Computed values

r2SCAN+rVV10 run on zirconium dodecaboride (110)/dicalcium aluminate (010) finished: minimum distance across the interface d_min = 1.43 Å, dipole potential step across the interface = 1.80 eV
r2SCAN+rVV10 run on tungsten mononitride (10-10)/hafnium triselenide (001) finished: minimum distance across the interface d_min = 3.22 Å, dipole potential step across the interface = 0.01 eV
r2SCAN+rVV10 run on bismuth(0001)/Ca₄P₂O(101) finished: minimum distance across the interface d_min = 2.85 Å, dipole potential step across the interface = 1.69 eV
r2SCAN+rVV10 run on Pd₅B₂(100)/silver indium selenide (101) finished: minimum distance across the interface d_min = 2.49 Å, dipole potential step across the interface = -0.88 eV
r2SCAN+rVV10 run on Pm-3m LaMg(110) on R-3m Bi2Te3(0001) finished: minimum distance across the interface d_min = 2.66 Å
r2SCAN+rVV10 run on Ba₂ZrS₄(001)/copper tantalum selenide (100) finished: minimum distance across the interface d_min = 2.16 Å
r2SCAN+rVV10 run on SRO(010)/gallium arsenide (100) finished: minimum distance across the interface d_min = 1.83 Å, dipole potential step across the interface = 0.63 eV
r2SCAN+rVV10 run on Fm-3m LaBi(100) on Cmcm CsCuO(010) finished: minimum distance across the interface d_min = 2.32 Å, dipole potential step across the interface = 3.33 eV
r2SCAN+rVV10 run on rhodium(100)/monoclinic gallium oxide (100) finished: minimum distance across the interface d_min = 2.33 Å, dipole potential step across the interface = 0.571 eV
r2SCAN+rVV10 run on CaAg(010)/Ba₂ZnAs₂(010) finished: minimum distance across the interface d_min = 3.11 Å, dipole potential step across the interface = 0.795 eV
r2SCAN+rVV10 run on lanthanum bismuthide (100)/lutetium nitride (100) finished: minimum distance across the interface d_min = 2.75 Å, dipole potential step across the interface = 0.949 eV
r2SCAN+rVV10 run on P63/mmc Mg(10-11) on Ia-3 La2O3(110) finished: minimum distance across the interface d_min = 1.95 Å, dipole potential step across the interface = 2.40 eV